Simulation summary

Compound & Space group & Case & Theory & Size of cubic forces relative to harmonic forces in per cent for classical thermal motion & Percentage of the inverse lifetime of heat-carrying phonons due to four-phonon collisions & off-diagonal contribution to lattice thermal conductivity in percent \\
\hline
PdGeSe3 & C2/m, monoclinic & temp. 300 K & r²SCAN+rVV10 & 17 & 15 & 1 \\
Sm3WO9B & P63, hexagonal & temp. 600 K & r2SCAN & 20 & 10 & 33 \\
Rb2CeSc2S6 & C2/m & at 600 K & r²SCAN+rVV10 & 27 & 13 & 19 \\
V8N & P42/mnm, tetragonal & temp. 300 K & r2SCAN & 12 & 7 & 1 \\
MgMn2O4 & Imma & at 600 K & r²SCAN+U & 22 & 7 & 8 \\
In2Ca3As4 & Pnnm, orthorhombic & temp. 300 K & r²SCAN+rVV10 & 19 & 12 & 9 \\
B8O & Cm, monoclinic & temp. 600 K & r2SCAN & 16 & 3 & 2 \\
Ti2Zn2SrO7 & Imm2, orthorhombic & temp. 300 K & r2SCAN & 16 & 9 & 9 \\
AlSiAsS & P3m1 & at 300 K & r²SCAN+rVV10 & 16 & 7 & 0.00 \\
CdI2-type VI2 & P-3m1 & at 600 K & r²SCAN+U+rVV10 & 28 & 16 & 1 \\
NiV2Te2O10 & P-1 & at 300 K & r²SCAN+U & 14 & 5 & 8 \\
WTeSe & P-3m1, trigonal & temp. 300 K & r²SCAN+rVV10 & 13 & 3 & 0.00 \\
SrP & P-62m, hexagonal & temp. 300 K & r²SCAN+rVV10 & 21 & 5 & 3 \\
CoMnTiGe & F-43m, cubic & temp. 600 K & r2SCAN & 15 & 17 & 1 \\
Ga4SnS7 & Pc & at 300 K & r2SCAN & 17 & 24 & 16 \\
Mg2Te2O7 & Cm, monoclinic & temp. 300 K & r2SCAN & 14 & 12 & 11 \\
Ca2VO3 & Immm & at 300 K & r²SCAN+U & 15 & 9 & 1 \\
CaAl2Sb2O7 & R32 & at 300 K & r2SCAN & 16 & 7 & 4 \\
BeGeAsP & I212121, orthorhombic & temp. 600 K & r2SCAN & 21 & 12 & 0.00 \\
SnAg2SrSe2S2 & C2, monoclinic & temp. 300 K & r²SCAN+rVV10 & 22 & 20 & 32 \\
In3Cs & I-4m2, tetragonal & temp. 300 K & r2SCAN & 23 & 12 & 19 \\
Ti5Ge4 & Pnma, orthorhombic & temp. 600 K & r2SCAN & 20 & 7 & 15 \\
GaCd2AgO4 & I-42m, tetragonal & temp. 300 K & r2SCAN & 23 & 38 & 17 \\
W2LuLiO8 & P2/c, monoclinic & temp. 600 K & r2SCAN & 21 & 13 & 37 \\